crystal; symmetry; theory; remark; E_f [eV/atom]
AgCdPS4; I-4; HSE06; -; -0.42
Sr₃Ca₄Mg; #123; r²SCAN; -; 0.00
Cs₄AuHCl₂; #10; r²SCAN; -; -1.25
K4SnPbSe2Te2; Pm; r2SCAN+D3(BJ); doubtful: it includes the strain energy of another functional's geometry; -0.98
LaCrMoO6; P-31c; r2SCAN+U; -; -2.65
NaTaTeO₆; #163; r²SCAN; -; -2.02
LiCd₇; #225; r²SCAN; -; -0.06
ScHfRuIr; F-43m; r²SCAN; -; -0.99